DFT results

When Co4P4SeS3 (space group R3) is calculated with PBEsol+U, the unit cell volume (hexagonal axes, 36 atoms) is 473.5 Å³.

When intermetallic Co2Sn3 (space group P6_3/mmc) is calculated with PET-OMat-S (machine-learned potential), the unit cell volume is 188.7 Å³, the number of formula units Z is 2 and the volume per atom is 18.87 Å³.

We ran HSE on MgMoTeO6 (space group P312) and found that its unit cell volume (Z = 1) is 106.7 Å³.

When VSbO5 (space group C2/c) is calculated with r2SCAN+rVV10, the unit cell volume is 395.4 Å³ and the number of formula units Z is 4.

When Sr2ZrTiO6 (strontium zirconium titanium oxide) (space group Fm-3m) is calculated with PBE+U, the unit cell volume (40 atoms) is 538.5 Å³.

When Sc6FeTe2 (scandium iron telluride) (space group P-62m) is calculated with GGA-PBEsol, the unit cell volume (9 atoms) is 187.9 Å³.

When nevskite (BiSe) (space group P-3m1) is calculated with GFN1-xTB (tight binding), the unit cell volume is 320.5 Å³ and the number of formula units Z is 6.

When Mg7HgO8 (magnesium mercury oxide) (space group R-3m) is calculated with GGA-PBEsol, the unit cell volume (hexagonal axes) is 476.3 Å³ and the number of formula units Z is 3.

When intermetallic Nb6Ta5Ti (space group Immm) is calculated with r²SCAN, the unit cell volume (Z = 2) is 431.0 Å³.

When SrCaWO5 (strontium calcium tungsten oxide) (space group P1) is calculated with r²SCAN, the unit cell volume is 129.7 Å³ and the number of formula units Z is 1.

We ran PET-MAD-S 1.6+D3(BJ) (machine-learned potential) on C18H10Cl2O2S2 (space group P-1) and found that its unit cell volume (Z = 1) is 379.1 Å³.

We ran r²SCAN on LuBiO4 (lutetium bismuth oxide) (space group P2_1/c) and found that its unit cell volume is 313.6 Å³ and its number of atoms in the cell is 24.

When theta-TaN (space group P-6m2) is calculated with PET-MAD-S 1.6 (machine-learned potential), the unit cell volume (Z = 1) is 21.47 Å³ and the volume per atom is 10.74 Å³.

When SiNbN2 (space group P3m1) is calculated with GGA-PBE, the unit cell volume is 44.53 Å³ and the number of formula units Z is 1.

When Mo2RuNi (space group P4/mmm) is calculated with HSE, the unit cell volume is 53.99 Å³ and the number of atoms in the cell is 4.

When SnBi2Se3 (tin bismuth selenide) (space group Immm) is calculated with GGA-PBE, the unit cell volume (Z = 2) is 340.5 Å³.

We ran PET-OMat-S (machine-learned potential) on GaB2N2P (space group I-4m2) and found that its unit cell volume (12 atoms) is 116.9 Å³.

We ran vdW-DF-cx on BaHfF6 (barium hafnium fluoride) (space group Cmme) (remark: doubtful: it relaxed to a cell whose proportions differ from the given one's by over 8%) and found that its unit cell volume is 459.9 Å³ and its number of atoms in the cell is 32.

We ran PBE0 on Ba3Ni2O4(PO4)2 (space group C2/m) and found that its unit cell volume is 1062 Å³ and its number of atoms in the cell is 76.

We ran GFN1-xTB (tight binding) on ZrTi4N5 (zirconium titanium nitride) (space group R-3m) and found that its unit cell volume (hexagonal axes, 30 atoms) is 280.1 Å³.

When B2PAs (space group I-42d) is calculated with GGA-PBEsol, the unit cell volume (Z = 4) is 200.7 Å³.

When tungstenite (WS2) (space group P6_3/mmc) is calculated with DFT-LDA, the unit cell volume (Z = 2) is 101.4 Å³.

When Pb4MgS4Se (space group Cm) is calculated with GGA-PBE, the unit cell volume (Z = 2) is 526.0 Å³.

We ran r2SCAN+rVV10 on γ-TiAl (space group P4/mmm) and found that its unit cell volume is 31.98 Å³ and its number of atoms in the cell is 2.